DFT results

At the DFT (r2SCAN) level, Cs₃PS₃ [R3m, #160] (uniaxial [1-100] strain of -1.5%) shows a lattice constant a of 10.79 Å, a lattice constant c of 7.041 Å, a density of 3.659 g/cm³, a mean distance to the nearest neighbour of 2.691 Å, a shortest distance from Cs to its first shell of neighbours of 3.450 Å and a longest distance from Cs to its first shell of neighbours of 4.406 Å.
According to DFT (r2SCAN), CuZn₉O₁₀ [P1, #1] (remark: the magnetic order is undecided) has a largest atomic moment of 0.65 μB, a magnetisation of 0.05 T and a lead of parallel spins over the best other order of 0.0 meV per magnetic atom.
At the DFT (r2SCAN) level, TbOsB2 [Pnma] shows an interband ε2 (0.5 eV) of 61, an interband ε2 (0.75 eV) of 25, an interband ε2 (1 eV) of 16, an interband ε2 (1.25 eV) of 17, an interband ε2 (1.5 eV) of 22 and an interband ε2 (2 eV) of 19.
At the DFT-PBEsol level, a neutral B interstitial in La2Pd6B [P-3m1] (27-atom cell, from the pure elements) shows a defect formation energy of 1.4 eV.
According to r2SCAN+rVV10, zincblende indium monoantimonide [F-43m, #216] (at 600 kelvin) has a lattice thermal conductivity of 6.4 W/(m K), an isotopically pure lattice thermal conductivity of 6.4 W/(m K), a lattice thermal conductivity in 100 nm grains of 3.1 W/(m K), a lattice thermal diffusivity of 5.4 mm²/s, an isochoric heat capacity of 1.18 MJ/(m³ K) and a heat capacity weighted anharmonic linewidth percent of frequency of 2.6.
At the DFT (r2SCAN) level, Ti₂CoAl₃ [P6₃/mmc, #194] shows a permittivity at 633 nm (ε1) of 0.39 and a permittivity at 633 nm (ε2) of 24.
At the hybrid DFT (HSE06) level, positive charge carriers (holes) in SmMgTl [P-62m, #189] shows a Seebeck coefficient at 900 K (doping 1e+18 per cm³) of -23 μV/K, a Seebeck coefficient at 900 K (doping 1e+19 per cm³) of -22 μV/K, a Seebeck coefficient at 900 K (doping 1e+20 per cm³) of -15 μV/K and a Seebeck coefficient at 900 K (doping 1e+21 per cm³) of 56 μV/K.
According to r2SCAN+D3(BJ), TiPtSSe₃ [Pm, #6] ((100) in-plane biaxial strain of +1.5%, no out-of-plane cell relaxation) has a lowest optical phonon at the zone centre (negative if imaginary) of 87.29 cm⁻¹.
According to DFT (r2SCAN), LaYMg₂Au₄ [R-3m, #166] has a shear modulus of 24.2 GPa, a Young's modulus of 65.9 GPa, a Poisson ratio of 0.36, a density of 10 g/cm³, a hydrostatic bulk modulus of 76.8 GPa and a universal anisotropy index of 0.41.
According to r2SCAN+rVV10, C₇H₁₂AgN₅S₃ [P-1, #2] has an energy above hull of 133 meV/atom, a cohesive energy of 4.33 eV/atom and a density of 2.19 g/cm³.
At the DFT (r2SCAN) level, ScMn2Si2 [I4/mmm] shows a volume of 15 Å³ per atom.
According to DFT (r2SCAN), Y₃NiAl₅ [P-62m, #189] has a states at the Fermi level of 0.28 per eV per atom.